Calculated properties

Ag2ZrTe3 (C2/m), (40-1) surface, ending in Te over half a plane of Ag and Te; r2SCAN+rVV10; computed electronic band gap of the surface 0.56 eV
VGaO4(100) slab (C2/m), outermost layer O, subsurface V; r2SCAN meta-GGA; computed electronic band gap of the surface 2.20 eV
VTe4(110) slab (P4/mcc), outermost layer Te, subsurface Te and V; r2SCAN+rVV10; computed electronic band gap of the surface 0.25 eV
MgP4(010) slab (P21/c), outermost layer P, subsurface P; r2SCAN meta-GGA; computed electronic band gap of the surface 0.60 eV
Sr2CaB2O6(20-1) slab (C2/m), outermost layer O, subsurface B; r2SCAN meta-GGA; computed electronic band gap of the surface 4.59 eV
Heusler SnTiRu2(111) slab (Fm-3m), outermost layer half a layer of Ti, subsurface Ru; r2SCAN meta-GGA; computed electronic band gap of the surface 0.00 eV
laurionite-type BaOHI(100) slab, outermost layer H, subsurface Ba; r2SCAN+rVV10; computed electronic band gap of the surface 3.97 eV
Ru2Ca4O9(001) slab (P21/c), outermost layer O, subsurface O and O; r2SCAN meta-GGA; computed electronic band gap of the surface 0.36 eV
BeZn4S5(100) slab (I-4m2), outermost layer BeZn4S5, subsurface BeZn4S5; r2SCAN meta-GGA; computed electronic band gap of the surface 3.10 eV
Sr3Si2As4 (C2/c), (11-1) surface, ending in SrAs over Sr; r2SCAN+rVV10; computed electronic band gap of the surface 1.17 eV
BiGaPt2Ti2(001) slab (I-42d), outermost layer half a layer of Pt, subsurface Ti; r2SCAN meta-GGA; computed electronic band gap of the surface 0.00 eV
delta-Gd2Si2O7(210) slab (Pnma), outermost layer O, subsurface O; r2SCAN meta-GGA; computed electronic band gap of the surface 3.83 eV
Ba3Se4I2(001) slab (C2/c), outermost layer half a layer of Se, subsurface I; r2SCAN+rVV10; computed electronic band gap of the surface 1.59 eV
KHC2O4(010) slab (P21/c), outermost layer KO, subsurface O; r2SCAN+rVV10; computed electronic band gap of the surface 3.35 eV
alpha-cristobalite SiO2(100) slab (P41212), outermost layer O, subsurface Si; r2SCAN meta-GGA; computed electronic band gap of the surface 3.22 eV
IrInBa4O8(111) slab (Cmmm), outermost layer O, subsurface 2 Ba; r2SCAN meta-GGA; computed electronic band gap of the surface 0.34 eV